When Ca2PbSi3O9 (space group P-1) is calculated with Boltzmann equation in the hybrid HSE06, the off-diagonal share of the lattice thermal conductivity at 300 K in an HSE06 BTE calculation is 22.73 %, the anisotropy factor κ_lat(max)/κ_lat(min) at T = 300 K from the BTE with the HSE06 hybrid functional is 1.46, the min. principal κ_L (300 K, BTE, HSE06) is 1.49 W/(m·K), the mean relative phonon linewidth at 300 K (HSE06) is 2.6 % and the average lattice thermal conductivity at 300 K (HSE06) is 1.72 W/(m·K). We ran Boltzmann equation in the hybrid HSE06 on defect chalcopyrite ZnGa2Se4 (space group I-4) and found that its off-diagonal share of the lattice thermal conductivity at 300 K in an HSE06 BTE calculation is 0.64 %, its anisotropy factor κ_lat(max)/κ_lat(min) at T = 300 K from the BTE with the HSE06 hybrid functional is 1.44, its min. principal κ_L (300 K, BTE, HSE06) is 7.65 W/(m·K), its HSE06-BTE average phonon linewidth normalized by frequency at 300 K is 0.71 % and its average lattice thermal conductivity at 300 K (HSE06) is 8.76 W/(m·K). When F1 N1 Zr1 (space group P21/c) is calculated with Boltzmann equation in the hybrid HSE06, the off-diagonal share of the lattice thermal conductivity at 300 K in an HSE06 BTE calculation is 9.28 %, the anisotropy factor κ_lat(max)/κ_lat(min) at T = 300 K from the BTE with the HSE06 hybrid functional is 2.22, the min. principal κ_L (300 K, BTE, HSE06) is 3.63 W/(m·K), the HSE06-BTE average phonon linewidth normalized by frequency at 300 K is 2.60 %, the average lattice thermal conductivity at 300 K from the Boltzmann transport equation (HSE06) is 6.07 W/(m·K) and the directionally averaged HSE06 κ_L at 300 K with 20 nm grains is 4.19 W/(m·K).